[r²SCAN+U] ZrWO4 (I41/amd), at 300 K: κ_lat (a axis) = 14 W/(m K), lattice thermal conductivity along [010] = 14 W/(m K), lattice thermal conductivity along [001] = 15 W/(m K)
[r²SCAN] Li3Pt2Si (I4_1/amd, No. 141): Drude plasma frequency = 4.75 eV, RMS Fermi velocity = 6.62 ×10⁵ m/s, resistivity–mean free path product (ρλ) = 15.3 ×10⁻¹⁶ Ω m², lowest free-carrier plasma energy = 3.59 eV, maximum plasma frequency = 5.23 eV, resistivity–mean free path product along the best axis = 12.9 ×10⁻¹⁶ Ω m²
[WC] Nb2TiSiC4 (P3m1, No. 156): near-Fermi-level density of states (DOS, window half-width ≈ 0.4 eV) = 0.461 states/eV per atom
[r²SCAN] Cs5Cd2Tl11 (Amm2, No. 38), (010) surface, a half layer of Cs termination above a half layer of Cs and 2 Tl: half the trace of the surface stress tensor (tensile positive) = 0.2 N/m
[r²SCAN] In3Al2P5 (Cm, No. 8): atomic volume = 23.5 Å³/atom
[HSE] K6CaCl8 (Fm-3m, No. 225): computed E_gap = 6.70 eV
[r²SCAN+rVV10] B2AsN (P-4m2): atomic volume = 9.5 Å³/atom
[r²SCAN] TiRhSi2 (Pnma, No. 62): ε_1 at 633 nm = 17, imaginary part of the dielectric constant at a wavelength of 633 nm = 30
[r²SCAN] wurtz-stannite Li2CdGeO4: number of 2p electrons per oxygen atom in filled states = 5.2, DOS-weighted average of E − E_VBM over occupied O 2p states = -1.62 eV
[r²SCAN with spin–orbit coupling] Ca(HSeO3)2·H2O (P-1), holes (remark: The holes are so heavy that they may hop rather than move in bands, which the calculation assumes): maximum PF/τ at 300 K = 6.3 ×10¹⁰ W/(m K² s), maximum PF/τ at 600 K = 5.3 ×10¹⁰ W/(m K² s), maximum PF/τ at 900 K = 5.2 ×10¹⁰ W/(m K² s)
[optPBE-vdW] Ni8Al (I4/mmm): near-Fermi-level density of states (DOS, window half-width ≈ 0.2 eV) = 1.297 states/eV per atom, spin polarization near E_F = -52.66 %, largest atomic spin magnetic moment = 0.380 μ_B
[r²SCAN+D3(BJ)] Ta2WMoS8 (Imm2, No. 44), Br_S (site 4 of 4), on 1 of 16 sublattice sites: substitution energy E_sub = 1.01 eV